Computed values

Within HSE06, Ba4GeI4 (space group C2/m, No. 12) is found to have a calculated least direct gap of 0.79 eV, a calculated band gap with spin-orbit coupling of 0.75 eV and a calculated least direct gap with spin-orbit coupling of 0.79 eV.
ZrTiSbP (space group P63mc) was studied in PBEsol+SOC, where its resistivity at 300 K (a) equals 32 μΩ cm and its resistivity at 300 K (c) equals 36 μΩ cm.